DFT results

Co5In6 in #71
functional: r2SCAN meta-GGA
net magnetic moment: 0.00 μB per atom

Ag2MgS4Sn in #82, N at the S position (N(S))
functional: r²SCAN with HSE06 band edges
transition level above valence band (0/-1): 0.86 eV
transition level below conduction band (0/-1): 1.06 eV

monoclinic ZrSe3 (001) with a tetragonal SnO (001) overlayer
functional: r²SCAN+rVV10
work of separation: 0.31 J/m²
shortest distance across: 3.87 Å
interface dipole: -0.63 eV

Al2CGe2Y2 in #139
functional: r2SCAN meta-GGA
states at the Fermi level per eV per atom of its element (Y 4d): 0.17
states at the Fermi level per eV per atom of its element (Al 3p): 0.018
states at the Fermi level per eV per atom of its element (Ge 4s): 0.004
states at the Fermi level per eV per atom of its element (Ge 4p): 0.13
states at the Fermi level per eV per atom of its element (C 2p): 0.071

Al3PtTi2 in #65
functional: r2SCAN meta-GGA
elastic constant (C44): 95.0 GPa
elastic constant (C55): 120 GPa
elastic constant (C66): 108 GPa

ScFe6Ge4 in R-3m
functional: r2SCAN meta-GGA
shear modulus: 70.8 GPa
Young's modulus: 182 GPa
Poisson ratio: 0.28
density: 7.44 g/cm³
hydrostatic bulk modulus: 140 GPa
universal anisotropy index: 1.1

MnO6ReSr2 in #14
functional: r²SCAN+U
sizes of spin moments (with spin-orbit coupling, Mn): 4.13 μB
sizes of spin moments (with spin-orbit coupling, Re): 0.35 μB
net spin moment (with spin-orbit coupling): 4.03 μB per formula unit

BHfRh3 in #221
functional: r2SCAN meta-GGA
bulk modulus: 243 GPa

KSbO3-type Ir3La3O11
functional: r2SCAN meta-GGA
density: 9.06 g/cm³
energy above competing phases: -14 meV/atom
cohesive energy: 5.99 eV/atom
states at Fermi level: 0.24 per eV per atom

InSrZn2 in #216, constrained to the SrMg2In lattice
functional: vdW-DF3-opt2
remark: doubtful
mean Fermi velocity: 7.385 10⁵ m/s

BiMnO4 in #63
functional: r²SCAN+U
sizes of spin moments (with spin-orbit coupling, Mn): 1.56 μB

PdNi12Ag3 in P4/mmm
functional: HSE12s
computed band gap: 0.00 eV

Ca2O4Zr in #55, F at the O position (F(O)), 4h position, fractional coordinates 0.14, 0.81, 0.5, optimal growth conditions for forming this defect
functional: r²SCAN with HSE06 band edges
remark: further charges may be stable
formation energy with Fermi level at valence band top (charge +1): -3.77 eV
formation energy with Fermi level at valence band top (charge 0): 1.07 eV

Ba2Ta2O7 in Cmcm, neutral Ba vacancy (6-fold site), 44-atom cell
functional: r2SCAN meta-GGA
net spin moment of the cell: 2 μB
largest spin moment on one atom: 0.271 μB

Ba2CuF14Fe2Zn in #15
functional: r²SCAN+U shifted to the HSE06 gap
refractive index at 589 nm (at 18° from a): 1.52
refractive index at 589 nm (along b): 1.53
refractive index at 589 nm (at 20° from c): 1.54

PtS8SnTi2 in #10, under biaxial strain of +0.5% in the (001) plane
functional: r²SCAN+D3(BJ)
energy relative to the unstrained cell: 0.463 meV/atom
mean in-plane stress, positive in tension: 0.798 GPa

Ga2O3 in #148
functional: r²SCANh
computed smallest direct gap: 4.568 eV
experimental value: Ga2O3 (β, C2/m): smallest direct gap = 4.9 eV (ARPES)

Bi2GeS4 (0001) in #166
functional: the study of adsorption in HSE06+D4 (starting from r²SCAN+rVV10's structures)
remark: at this coverage
adsorption energy of H by HSE06+D4: 0.99 eV

B1 BaTe
functional: PET-OMAD-S+D3(BJ) (machine-learned potential)
mean lattice thermal conductivity at 300 K: 9.007 W/(m K)
mean lattice thermal conductivity at 300 K with a single isotope of each element: 9.192 W/(m K)

NbPtGa in P63/mmc
functional: r2SCAN meta-GGA
shear modulus: 67.9 GPa
Young's modulus: 183 GPa
Poisson ratio: 0.35
density: 12.6 g/cm³
hydrostatic bulk modulus: 202 GPa
universal anisotropy index: 0.50

As2Se3SiY6 in #12
functional: r2SCAN meta-GGA
plasma frequency: 4.09 eV
rms Fermi velocity: 7.64 ×10⁵ m/s
resistivity times mean free path: 23.1 ×10⁻¹⁶ Ω m²
lowest plasma frequency: 3.85 eV
highest plasma frequency: 4.23 eV
resistivity times mean free path along best axis: 21.5 ×10⁻¹⁶ Ω m²

bcc Fe in #229, uniaxial strain ε = -1.6% along [111]
functional: PBEsol+DMFT
largest lasting moment of a d shell in the paramagnet: 1.606 μB
largest instantaneous moment of a d shell: 2.256 μB

MgMn3Ni3Y5 in #44
functional: DFT (PBEsol)
volume: 19.0 Å³ per atom

CdO6Ru2 in #162
functional: r2SCAN meta-GGA
electron mass (in the ab plane): 1.1 m_e
electron mass (along c): 2.4 m_e

Bi2Cd2CsRb in #99, constrained to the CsRbMg2Bi2 lattice
functional: DFT (PBEsol)
elastic constant C33: 22.88 GPa
elastic constant C44: 5.99 GPa
Poisson's ratio (Hill average): 0.279
longitudinal speed of sound in a polycrystal: 2.169 km/s
transverse speed of sound in a polycrystal: 1.201 km/s
elastic Debye temperature: 120.2 K

Fe2PaSc2 in #71
functional: r2SCAN meta-GGA
states at Fermi level with spin-orbit coupling: 0.56 per eV per atom

CN in #58
functional: r2SCAN meta-GGA
field gradient Vzz (C): -2.09 ×10²¹ V/m²
field gradient's asymmetry (C): 0.53
field gradient Vzz (N): -14.2 ×10²¹ V/m²
field gradient's asymmetry (N): 0.02
quadrupole coupling size (N): 7.00 MHz
highest NQR line (N): 5.28 MHz

BaSi3 in #194
functional: r2SCAN meta-GGA
absorption of a small sphere in water (400 to 700 nm): 9.6 μm²/μm³
absorption of a small sphere in water (700 to 1350 nm): 3.3 μm²/μm³

O6Si2Ti in #15, Cl at the O position (Cl(O)), 8f (0.14, 0.24, 0.22), growth conditions giving the lowest defect formation energy
functional: r²SCAN with HSE06 band edges
remark: further charges may be stable
formation energy with Fermi level at valence band top (charge +1): -2.35 eV
formation energy with Fermi level at valence band top (charge 0): 1.17 eV

CoSn2 in #225, under biaxial strain of +1% in the (001) plane
functional: DFT (PBEsol)
density of states within about 0.2 eV of the Fermi level: 0.577 states/eV per atom
mean Fermi velocity: 5.611 10⁵ m/s
energy relative to the unstrained cell: 2.340 meV/atom
mean in-plane stress, positive in tension: 1.938 GPa

Nb3Au contact to F-terminated diamond (001)
functional: r²SCAN with HSE06 band edges
remark: this method failed its lab check
electron barrier: 0.55 eV
hole barrier: 4.74 eV

N2Y3 in #166
functional: r²SCAN+rVV10
bulk modulus: 103 GPa